Simulation summary

Calculations on triclinic PbBi6O4(PO4)4 (P-1, No. 2) with r2SCAN meta-GGA yield a formation energy of -1.9 eV atom⁻¹.
Calculations on C6H14ClNO5 (P21) with r2SCAN+rVV10 yield a formation energy of -0.6 eV atom⁻¹.